r2SCAN meta-GGA predicts that a dilute Cu dopant in NbW4 (I4/m) has an E_sol(Cu) of 1.87 eV, a Cu dissolution enthalpy under solute-saturated conditions of 1.87 eV, a V(cell with one Cu solute) − V(pristine cell) of -2.5 Å³ and a ΔH_sol(saturation) − ΔH_sol(elemental reference) of 0.00 eV.

r2SCAN meta-GGA predicts that a dilute Cu dopant in Fe2Ir (Cmcm) has an E_sol(Cu) of 0.48 eV, a Cu dissolution enthalpy under solute-saturated conditions of 0.48 eV, a V(cell with one Cu solute) − V(pristine cell) of -3.2 Å³ and a ΔH_sol(saturation) − ΔH_sol(elemental reference) of 0.00 eV.